Ar (111) on Ta2O5 (100) | r²SCAN+rVV10 | work of separation 0.15 J/m² | shortest distance across 3.30 Å | interface dipole -0.08 eV
Bi2MoO6 (100) on ZnO (10-10) | r²SCAN+rVV10 | work of separation 1.25 J/m² | shortest distance across 1.95 Å | interface dipole 0.680 eV
TiSi (001) (FeB type) covered by Pd (111) | r²SCAN+rVV10 (remark: this method failed its lab check) | work of separation 4.31 J/m² | work of adhesion (at most twice the metal's surface energy) 3.78 J/m² | contact angle 0 degrees
Fddd Ag2SeO4(001) on F-43m SiC(111)B | r²SCAN+rVV10 | work of separation 4.73 J/m² | shortest distance across 1.46 Å | interface dipole -0.48 eV
ZrSiO4 (110) on YNbO4 (010) | r²SCAN+rVV10 | work of separation 1.01 J/m² | shortest distance across 2.08 Å | interface dipole 0.60 eV
FeSi (100) on Si (100) | r²SCAN+rVV10 | work of separation 3.22 J/m² | shortest distance across 2.24 Å | interface dipole -0.0909 eV
BaSe (100) on BaTiF6 (10-10) | r²SCAN+rVV10 | work of separation 0.26 J/m² | shortest distance across 2.74 Å | interface dipole -0.16 eV
Fm-3m ScSe(100) on Fm-3m Co2MnSi(211), fit 2 | r²SCAN+rVV10 | work of separation 2.41 J/m² | shortest distance across 2.41 Å | contact potential -1.25 eV
TiSi (110) (FeB type) covered by Au (001) | r²SCAN+rVV10 | work of separation 2.57 J/m² | work of adhesion (at most twice the metal's surface energy) 2.57 J/m² | contact angle 33 degrees | spacing 1.50 Å
Ta (110) on La2TiO5 (001), fit 2 | r²SCAN+rVV10 (remark: this method failed a lab check: work of separation) | work of separation 2.06 J/m²
LaBi (100) on LuN (100), fit 2 | r²SCAN+rVV10 (remark: this method failed a lab check: work of separation) | work of separation 0.711 J/m²
I4/mcm Mo2B(001) on I-42d ZnGeAs2(100) | r²SCAN+rVV10 (remark: this method failed a lab check: work of separation) | work of separation 3.07 J/m²
BaZnOS (010) on CuInS2 (101) | r²SCAN+rVV10 | work of separation 0.774 J/m² | shortest distance across 2.56 Å | interface dipole -1.15 eV
V (111) on WS2 (0001) | r²SCAN+rVV10 (remark: this method failed a lab check: work of separation) | work of separation 1.58 J/m²
YVO4 (100) (zircon type) covered by Cr (110) | r²SCAN+rVV10 (remark: this method failed a lab check: a work of adhesion's change between two substrates) | work of separation 1.46 J/m² | work of adhesion (at most twice the metal's surface energy) 1.46 J/m² | contact angle 122 degrees
HgF2 (110) on AlP (110) | r²SCAN+rVV10 | work of separation 3.03 J/m² | shortest distance across 1.72 Å